thallium iodide (TlI) [Fm-3m] / r2SCAN+rVV10 / unit cell volume (8 atoms) 336.2 Å³
Cu2Ta4O11 [C2/c] / r²SCAN / unit cell volume 833.7 Å³ / number of formula units Z 4 / volume per atom 12.26 Å³